Computed values

When TaNb3Ni2Si4 (space group #8) is calculated with DFT-r2SCAN, the unit cell volume (20 atoms) is 281.6 Å³.
When alpha-Sn (space group Fd-3m) is calculated with GFN1-xTB (tight binding), the conventional cell volume (8 atoms) is 275.4 Å³.
When LaScPtNiZn4 (space group Amm2) is calculated with PET-OMat-S (machine-learned potential), the volume of the unit cell (16 atoms) is 291.6 Å³.
When RbMg2BO3F2 (space group #155) is calculated with SevenNet-l3i5 (machine-learned potential), the unit-cell volume (hexagonal axes, 27 atoms) is 488.0 Å³.
We ran DFT-r2SCAN on NbPt9Cu2 (space group #123) and found that its unit cell volume (12 atoms) is 178.0 Å³ and its volume per atom is 14.83 Å³.
When NbSnPtS6 (space group #156) is calculated with rVV10, the volume of the conventional unit cell (Z = 1) is 189.3 Å³ and the volume per atom is 21.03 Å³.
When NbV4Rh (space group #216) is calculated with DFT-r2SCAN, the unit-cell volume is 341.4 Å³, the number of atoms in the cell is 24 and the volume per atom is 14.22 Å³.
When Mo2Ru7Co3 (space group #6) is calculated with SevenNet-0 (machine-learned potential), the volume of the unit cell (Z = 1) is 162.4 Å³.